Simulation summary

According to r2SCAN meta-GGA, PtRhSb4 in P21/c, no. 14 has a formation energy relative to the convex hull of 59 meV per atom, a cohesive energy (E_coh) of 4.01 eV atom⁻¹, a N(EF) of 0.53 per eV per atom, a γ_bare of 7.50 mJ/(mol K²), a mass density of 9.63 g/cm³ and a formation energy with SOC of -0.450 eV atom⁻¹.
At the r2SCAN meta-GGA level, Ba4Sn5Ge2 in P2/m shows a formation energy relative to the convex hull of 74 meV per atom, a cohesive energy (E_coh) of 3.56 eV atom⁻¹, a N(EF) of 0.51 per eV per atom, a γ_bare of 13.3 mJ/(mol K²), a mass density of 5.71 g/cm³ and a formation energy with SOC of -0.634 eV atom⁻¹.
According to r2SCAN meta-GGA, IrGd2LiO6 in P21/c, no. 14 has a formation energy relative to the convex hull of 0.0 meV per atom, a cohesive energy (E_coh) of 5.92 eV atom⁻¹, a N(EF) of 0.07 per eV per atom, a γ_bare of 1.6 mJ/(mol K²), a mass density of 8.75 g/cm³ and a formation energy with SOC of -2.558 eV atom⁻¹.
At the r²SCAN+rVV10 level, HgAg2GeTeSe3 in Cm, no. 8 shows a formation energy relative to the convex hull of 30 meV per atom, a cohesive energy (E_coh) of 2.90 eV atom⁻¹, a N(EF) of 0.005 per eV per atom, a γ_bare of 0.096 mJ/(mol K²), a mass density of 6.53 g/cm³ and a formation energy with SOC of -0.183 eV atom⁻¹.
According to r²SCAN+rVV10, PaTe2I2 in C2/m, no. 12 has a formation energy relative to the convex hull of 0.0 meV per atom, a cohesive energy (E_coh) of 3.88 eV atom⁻¹, a N(EF) of 0.19 per eV per atom, a γ_bare of 2.20 mJ/(mol K²), a mass density of 6.44 g/cm³ and a formation energy with SOC of -0.921 eV atom⁻¹.
According to r2SCAN meta-GGA, MgCaSr in Pnma, no. 62 has a formation energy relative to the convex hull of 52 meV per atom, a cohesive energy (E_coh) of 1.88 eV atom⁻¹, a N(EF) of 1.15 per eV per atom, a γ_bare of 8.13 mJ/(mol K²) and a mass density of 2.14 g/cm³.
At the r2SCAN meta-GGA level, BaRhPdSn2 in P4/nmm shows a formation energy relative to the convex hull of 2 meV per atom, a cohesive energy (E_coh) of 4.33 eV atom⁻¹, a N(EF) of 0.45 per eV per atom, a γ_bare of 5.25 mJ/(mol K²), a mass density of 8.12 g/cm³ and a formation energy with SOC of -0.703 eV atom⁻¹.
At the r2SCAN meta-GGA level, Sn4Au2Ba in P42/mnm, no. 136 shows a formation energy relative to the convex hull of 116 meV per atom, a cohesive energy (E_coh) of 3.47 eV atom⁻¹, a N(EF) of 0.48 per eV per atom, a γ_bare of 7.84 mJ/(mol K²), a mass density of 9.00 g/cm³ and a formation energy with SOC of -0.344 eV atom⁻¹.
According to r2SCAN meta-GGA, Ca3Ni2Ga2 in Pbcm has a formation energy relative to the convex hull of 0.0 meV per atom, a cohesive energy (E_coh) of 3.45 eV atom⁻¹, a N(EF) of 0.53 per eV per atom, a γ_bare of 8.68 mJ/(mol K²) and a mass density of 4.27 g/cm³.
At the r2SCAN meta-GGA level, Sc2RhIn8 in P4/mmm shows a formation energy relative to the convex hull of 0.0 meV per atom, a cohesive energy (E_coh) of 3.41 eV atom⁻¹, a N(EF) of 0.35 per eV per atom, a γ_bare of 9.1 mJ/(mol K²) and a mass density of 7.59 g/cm³.
According to r2SCAN meta-GGA, Rh5PtTe8 in F-43m, no. 216 has a formation energy relative to the convex hull of 9 meV per atom, a cohesive energy (E_coh) of 4.08 eV atom⁻¹, a N(EF) of 0.50 per eV per atom, a γ_bare of 16.5 mJ/(mol K²), a mass density of 8.61 g/cm³ and a formation energy with SOC of -0.414 eV atom⁻¹.
According to r2SCAN meta-GGA, IrGa2 in Pnma has a formation energy relative to the convex hull of 22 meV per atom, a cohesive energy (E_coh) of 4.74 eV atom⁻¹, a N(EF) of 0.19 per eV per atom, a γ_bare of 1.35 mJ/(mol K²), a mass density of 12.23 g/cm³ and a formation energy with SOC of -0.459 eV atom⁻¹.
According to r2SCAN meta-GGA, Sn2Pd8As in P4/mmm, no. 123 has a formation energy relative to the convex hull of 0.0 meV per atom, a cohesive energy (E_coh) of 4.33 eV atom⁻¹, a N(EF) of 0.41 per eV per atom, a γ_bare of 10.7 mJ/(mol K²), a mass density of 10.89 g/cm³ and a formation energy with SOC of -0.486 eV atom⁻¹.
According to r2SCAN meta-GGA, ZnAuAg14 in Amm2, no. 38 has a formation energy relative to the convex hull of 14 meV per atom, a cohesive energy (E_coh) of 2.83 eV atom⁻¹, a N(EF) of 0.26 per eV per atom, a γ_bare of 9.8 mJ/(mol K²), a mass density of 10.75 g/cm³ and a formation energy with SOC of -0.018 eV atom⁻¹.
At the r2SCAN meta-GGA level, Ga3Ru2NiSc3 in P-62m, no. 189 shows a formation energy relative to the convex hull of 55 meV per atom, a cohesive energy (E_coh) of 4.82 eV atom⁻¹, a N(EF) of 0.69 per eV per atom, a γ_bare of 14.58 mJ/(mol K²) and a mass density of 6.93 g/cm³.
According to r2SCAN meta-GGA, GaIr2LaCa in Imm2, no. 44 has a formation energy relative to the convex hull of 0.0 meV per atom, a cohesive energy (E_coh) of 5.37 eV atom⁻¹, a N(EF) of 0.56 per eV per atom, a γ_bare of 6.65 mJ/(mol K²), a mass density of 9.88 g/cm³ and a formation energy with SOC of -0.733 eV atom⁻¹.
According to r2SCAN meta-GGA, ScHf5Zr3 in P63/mcm has a formation energy relative to the convex hull of 17 meV per atom, a cohesive energy (E_coh) of 5.88 eV atom⁻¹, a N(EF) of 0.55 per eV per atom, a γ_bare of 11.61 mJ/(mol K²), a mass density of 9.97 g/cm³ and a formation energy with SOC of -0.001 eV atom⁻¹.
According to r2SCAN meta-GGA, Pt4RhCo3 in Pmma, no. 51 has a formation energy relative to the convex hull of 26 meV per atom, a cohesive energy (E_coh) of 5.39 eV atom⁻¹, a N(EF) of 0.80 per eV per atom, a γ_bare of 15.12 mJ/(mol K²), a mass density of 15.98 g/cm³ and a formation energy with SOC of -0.093 eV atom⁻¹.
According to r2SCAN meta-GGA, Pd9ZrCa2 in P4/mmm, no. 123 has a formation energy relative to the convex hull of 22 meV per atom, a cohesive energy (E_coh) of 4.54 eV atom⁻¹, a N(EF) of 0.51 per eV per atom, a γ_bare of 14.3 mJ/(mol K²) and a mass density of 9.34 g/cm³.
According to r²SCAN+rVV10, InSr2BaN in P4/mmm, no. 123 has a formation energy relative to the convex hull of 76 meV per atom, a cohesive energy (E_coh) of 3.31 eV atom⁻¹, a N(EF) of 0.46 per eV per atom, a γ_bare of 5.45 mJ/(mol K²) and a mass density of 4.75 g/cm³.
At the r2SCAN meta-GGA level, InCuTiMg in P4mm, no. 99 shows a formation energy relative to the convex hull of 42 meV per atom, a cohesive energy (E_coh) of 3.32 eV atom⁻¹, a N(EF) of 0.41 per eV per atom, a γ_bare of 3.88 mJ/(mol K²) and a mass density of 5.90 g/cm³.
According to r2SCAN meta-GGA, ZnTa2Ti2 in Fmmm, no. 69 has a formation energy relative to the convex hull of 64 meV per atom, a cohesive energy (E_coh) of 5.40 eV atom⁻¹, a N(EF) of 0.92 per eV per atom, a γ_bare of 10.85 mJ/(mol K²), a mass density of 10.24 g/cm³ and a formation energy with SOC of -0.049 eV atom⁻¹.
According to r2SCAN meta-GGA, CmPN3 in P21, no. 4 has a formation energy relative to the convex hull of 116 meV per atom, a cohesive energy (E_coh) of 5.16 eV atom⁻¹, a N(EF) of 0.19 per eV per atom, a γ_bare of 0.53 ×10⁻⁴ k_B/K per atom, a mass density of 8.04 g/cm³ and a total moment μ_tot of 6 μB per formula unit.
At the r2SCAN meta-GGA level, Ni4NbAs2 in P42/mnm, no. 136 shows a formation energy relative to the convex hull of 24 meV per atom, a cohesive energy (E_coh) of 4.74 eV atom⁻¹, a N(EF) of 0.74 per eV per atom, a γ_bare of 12.25 mJ/(mol K²) and a mass density of 8.93 g/cm³.
At the r2SCAN meta-GGA level, Sn3SrBa in Cmcm, no. 63 shows a formation energy relative to the convex hull of 55 meV per atom, a cohesive energy (E_coh) of 3.40 eV atom⁻¹, a N(EF) of 0.34 per eV per atom, a γ_bare of 4.00 mJ/(mol K²), a mass density of 5.34 g/cm³ and a formation energy with SOC of -0.683 eV atom⁻¹.
At the r2SCAN meta-GGA level, AgCu5Sc6 in Cmmm, no. 65 shows a formation energy relative to the convex hull of 10 meV per atom, a cohesive energy (E_coh) of 4.13 eV atom⁻¹, a N(EF) of 0.64 per eV per atom, a γ_bare of 18.0 mJ/(mol K²) and a mass density of 5.51 g/cm³.
According to r2SCAN meta-GGA, UFeAs2 in P4/nmm has a formation energy relative to the convex hull of 0.0 meV per atom, a cohesive energy (E_coh) of 4.66 eV atom⁻¹, a N(EF) of 0.23 per eV per atom, a γ_bare of 2.12 mJ/(mol K²), a mass density of 9.78 g/cm³ and a formation energy with SOC of -0.699 eV atom⁻¹.
At the r2SCAN meta-GGA level, Np3PbTl2O12 in R-3m, no. 166 shows a formation energy relative to the convex hull of 88 meV per atom, a cohesive energy (E_coh) of 5.28 eV atom⁻¹, a N(EF) of 0.60 per eV per atom, a γ_bare of 25.4 mJ/(mol K²), a mass density of 8.20 g/cm³ and a formation energy with SOC of -2.287 eV atom⁻¹.
At the r2SCAN meta-GGA level, Bi2FeZr3Hf3 in P-62m, no. 189 shows a formation energy relative to the convex hull of 0.0 meV per atom, a cohesive energy (E_coh) of 5.36 eV atom⁻¹, a N(EF) of 0.52 per eV per atom, a γ_bare of 11.07 mJ/(mol K²), a mass density of 10.81 g/cm³ and a formation energy with SOC of -0.300 eV atom⁻¹.
At the r2SCAN meta-GGA level, LaZnSi in P63/mmc shows a formation energy relative to the convex hull of 0.0 meV per atom, a cohesive energy (E_coh) of 4.08 eV atom⁻¹, a N(EF) of 0.64 per eV per atom, a γ_bare of 4.53 mJ/(mol K²) and a mass density of 5.71 g/cm³.
At the r2SCAN meta-GGA level, Al2CuRh4Cr in P4/mmm, no. 123 shows a formation energy relative to the convex hull of 13 meV per atom, a cohesive energy (E_coh) of 5.19 eV atom⁻¹, a N(EF) of 0.36 per eV per atom, a γ_bare of 6.72 mJ/(mol K²) and a mass density of 9.16 g/cm³.
According to r2SCAN meta-GGA, InPdMgY in F-43m, no. 216 has a formation energy relative to the convex hull of 118 meV per atom, a cohesive energy (E_coh) of 3.68 eV atom⁻¹, a N(EF) of 0.51 per eV per atom, a γ_bare of 4.80 mJ/(mol K²) and a mass density of 6.53 g/cm³.